DFT results

## ordered NiSe0.5S1.5 (P-3m1, no. 164), two-dimensional (2D) nanosheet, 2 layers
PBEsol+DMFT results
Sommerfeld constant: 4.113 mJ/(mol K²)

## MgScPtAg (F-43m)
PET-OMAD-S (machine-learned potential) results
min. optical phonon freq. at Γ (imag. as negative): 83.17 cm^-1
linear CTE α_avg (300 K): 15.09 10⁻⁶/K
Grüneisen constant γ at 300 K: 2.122
Cp at 300 K: 96.92 J/(mol K)
entropy (298.15 K): 149.76 J/(mol K)

## La2FeGaC (P4/mmm, no. 123), on the lattice of Sc2FeGaC
PBEsol+DMFT results
Sommerfeld constant: 10.575 mJ/(mol K²)

## Y3IrCuNiAl3 (P-6, no. 174)
PBEsol+DMFT results
Sommerfeld constant: 19.017 mJ/(mol K²)

## Ti4Nb2In3C3 (C2/c, no. 15)
r²SCAN results
energy above hull (E_hull): 4 meV per atom
cohesive energy per atom: 5.85 eV per atom
D(EF): 0.43 per eV per atom
γ_bare: 12.2 mJ/(mol K²)
volumetric mass density: 6.86 g/cm^3

## KEuIrH6 (F-43m)
r²SCAN results
S_vib(50 K): 21.6 J/(mol K)
S_vib(100 K): 56.7 J/(mol K)
S_vib(200 K): 107.1 J/(mol K)
S_vib(298 K): 146.7 J/(mol K)
S_vib(600 K): 242.1 J/(mol K)
S_vib(1000 K): 333.0 J/(mol K)

## IGTO glass (Sn:Ga:In = 71:21:8)
r2SCAN+rVV10 results
remark: a learned potential made the glass
phonon entropy Sph (T = 300 K): 2.35 k_B per atom
zero-point energy: 68.9 meV per atom

## ordered Zr0.5Ti0.5Al (P4/mmm, no. 123)
r²SCAN results
energy above hull (E_hull): 30 meV per atom
cohesive energy per atom: 4.85 eV per atom
D(EF): 0.48 per eV per atom
γ_bare: 2.26 mJ/(mol K²)
volumetric mass density: 4.51 g/cm^3

## Mn2CoPtN (P4/mmm, no. 123)
r²SCAN results
energy above hull (E_hull): 65 meV per atom
cohesive energy per atom: 4.81 eV per atom
D(EF): 0.37 per eV per atom
γ_bare: 4.35 mJ/(mol K²)
volumetric mass density: 10.46 g/cm^3
formation energy with SOC: -0.462 eV per atom

## Ca3Y3Pd4 (Amm2, no. 38)
r²SCAN results
energy above hull (E_hull): 48 meV per atom
cohesive energy per atom: 4.18 eV per atom
D(EF): 0.68 per eV per atom
γ_bare: 15.9 mJ/(mol K²)
volumetric mass density: 5.49 g/cm^3

## Ca2AuSn2 (C2/m, no. 12)
r²SCAN results
energy above hull (E_hull): 6 meV per atom
cohesive energy per atom: 3.60 eV per atom
D(EF): 0.29 per eV per atom
γ_bare: 3.35 mJ/(mol K²)
volumetric mass density: 6.45 g/cm^3
formation energy with SOC: -0.785 eV per atom

## Y12MgCo5 (Immm, no. 71)
r²SCAN results
energy above hull (E_hull): 7 meV per atom
cohesive energy per atom: 4.23 eV per atom
D(EF): 0.76 per eV per atom
γ_bare: 32.4 mJ/(mol K²)
volumetric mass density: 5.05 g/cm^3

## HfCo4Rh (F-43m)
r²SCAN results
energy above hull (E_hull): 53 meV per atom
cohesive energy per atom: 5.39 eV per atom
D(EF): 0.72 per eV per atom
γ_bare: 10.14 mJ/(mol K²)
volumetric mass density: 11.21 g/cm^3
formation energy with SOC: -0.269 eV per atom

## Mg4MnSe5 (I-4)
r2SCAN+rVV10 results
isochoric heat capacity CV at T = 50 K: 74 J/(mol K)
isochoric heat capacity CV at T = 100 K: 145 J/(mol K)
isochoric heat capacity CV at T = 200 K: 210 J/(mol K)
isochoric heat capacity CV at T = 298 K: 230 J/(mol K)
isochoric heat capacity CV at T = 600 K: 244 J/(mol K)
isochoric heat capacity CV at T = 1000 K: 248 J/(mol K)

## Lu5Ni2In4 (Pbam, no. 55)
r²SCAN results
energy above hull (E_hull): 0.0 meV per atom
cohesive energy per atom: 4.26 eV per atom
D(EF): 0.51 per eV per atom
γ_bare: 13.3 mJ/(mol K²)
volumetric mass density: 10.06 g/cm^3

## SrPb2O2Se (P21/m)
r²SCAN results
isochoric heat capacity CV at T = 50 K: 60.6 J/(mol K)
isochoric heat capacity CV at T = 100 K: 93.6 J/(mol K)
isochoric heat capacity CV at T = 200 K: 123.6 J/(mol K)
isochoric heat capacity CV at T = 298 K: 135.6 J/(mol K)
isochoric heat capacity CV at T = 600 K: 145.8 J/(mol K)
isochoric heat capacity CV at T = 1000 K: 148.2 J/(mol K)

## SrAuAl2 (Cmcm, no. 63)
r²SCAN results
energy above hull (E_hull): 16 meV per atom
cohesive energy per atom: 3.68 eV per atom
D(EF): 0.36 per eV per atom
γ_bare: 3.36 mJ/(mol K²)
volumetric mass density: 6.11 g/cm^3
formation energy with SOC: -0.603 eV per atom

## HfTaMo2 (P4/mmm, no. 123)
r²SCAN results
energy above hull (E_hull): 95 meV per atom
cohesive energy per atom: 6.46 eV per atom
D(EF): 1.23 per eV per atom
γ_bare: 11.60 mJ/(mol K²)
volumetric mass density: 13.17 g/cm^3
formation energy with SOC: -0.073 eV per atom

## In-Al-Zn-O glass (cation ratio In:Al:Zn = 56:24:20)
r2SCAN+rVV10 results
remark: a learned potential made the glass
phonon entropy Sph (T = 300 K): 2.45 k_B per atom
zero-point energy: 66.9 meV per atom

## MgZn2-type TmTc2
r²SCAN results
energy above hull (E_hull): 0.0 meV per atom
D(EF): 1.11 per eV per atom
γ_bare: 7.83 mJ/(mol K²)
volumetric mass density: 11.33 g/cm^3

## Tm5In2Bi2 (Cmce)
ab initio molecular dynamics (r2SCAN, at a learned potential's melting point) results
enthalpy of fusion from ab initio molecular dynamics: 287.1 kJ/mol
volume change on melting: 6.7 %
mean atomic volume of the crystal at the computed melting point from first-principles molecular dynamics: 29.83 Å³ per atom
DFT-MD liquid density ρL at the computed Tm: 8.65 g/cm^3
liquid-phase diffusion constant ⟨D⟩ averaged over all atoms at the computed melting point, from DFT-MD: 1.5 10⁻⁵ cm²/s
electronic DOS at EF of the melt from ab initio molecular dynamics at the calculated melting temperature: 0.76 per eV and atom

## Na3CePa2Se6 (C2/m, no. 12)
r2SCAN+rVV10 results
energy above hull (E_hull): 39 meV per atom
cohesive energy per atom: 4.77 eV per atom
D(EF): 0.31 per eV per atom
γ_bare: 8.8 mJ/(mol K²)
volumetric mass density: 6.03 g/cm^3
formation energy with SOC: -1.622 eV per atom

## Ta2Ru (I4/mmm, no. 139)
PBEsol results
min. optical phonon freq. at Γ (imag. as negative): 146.8 cm^-1
linear CTE α_avg (300 K): 6.182 10⁻⁶/K
Grüneisen constant γ at 300 K: 1.893
Cp at 300 K: 74.16 J/(mol K)
entropy (298.15 K): 109.11 J/(mol K)

## Y2AuZn (P4/mmm, no. 123)
r²SCAN results
energy above hull (E_hull): 16 meV per atom
cohesive energy per atom: 3.94 eV per atom
D(EF): 0.58 per eV per atom
γ_bare: 5.52 mJ/(mol K²)
volumetric mass density: 8.02 g/cm^3
formation energy with SOC: -0.674 eV per atom